Task: estimate the PBEsol+D3(BJ) result for ordered HgSe0.5S0.5 [#115].
Answer: conventional cell volume (4 atoms) 105.9 Å³ and volume per atom 26.49 Å³

Task: estimate the HSE06 hybrid DFT result for Cu3Se2 [#155].
Answer: conventional cell volume (hexagonal axes) 257.0 Å³ and number of atoms in the cell 15

Q: What does r2SCAN+U give for cerium bromide [#176]?
A: The conventional cell volume is 250.7 Å³ and the number of formula units Z is 2.

Task: estimate the HSE06 hybrid DFT result for Al4CoMgO8 [#216].
Answer: conventional cell volume (56 atoms) 528.8 Å³

Task: estimate the HSE06 hybrid DFT result for AcCuO6S [#149].
Answer: conventional cell volume (Z = 1) 108.4 Å³ and volume per atom 12.05 Å³

Q: What does optB86b-vdW give for trigonal tellurium?
A: The conventional cell volume (3 atoms) is 100.0 Å³.

Q: What does PET-OMat-S (machine-learned potential) give for Cr5Re2 [I4/mmm]?
A: The conventional cell volume is 176.1 Å³ and the number of atoms in the cell is 14.

Q: What does HSE06 hybrid DFT give for TaRuO4 [Cmmm]?
A: The conventional cell volume is 135.4 Å³ and the number of formula units Z is 2.